Crystal	Space group	Theory	Result	experiment
W10O29	P2/m	DFT (LDA)	formation energy -2.5 eV/atom	formation enthalpy = -16200 kJ/mol for W20O58 (monoclinic)
Ba3Sc2AmO9	P-3m1	DFT-r2SCAN	Ba 5p PDOS per atom integrated over occupied states 5.9; normalized first moment of the occupied Ba 5p projected density of states about the VBM -11.01 eV; Sc 3d PDOS per atom integrated over occupied states 1.3; normalized first moment of the occupied Sc 3d projected density of states about the VBM -2.43 eV; Am 6d PDOS per atom integrated over occupied states 1.7; normalized first moment of the occupied Am 6d projected density of states about the VBM -3.48 eV	-
Ta2Pd3	I4/mmm	DFT-r2SCAN	D_calc 14.26 g cm⁻³; energy relative to competing phases 110 meV atom⁻¹; crystal binding energy relative to isolated atoms 5.96 eV/atom; density of states at the Fermi level 0.59 per eV per atom	-
C15H14INO	P2_1	r2SCAN+rVV10	mh* along b 19 m₀; m*h (∥ [101]) 26 m₀; effective hole mass 24° away from the [10−1] direction 46 m₀	-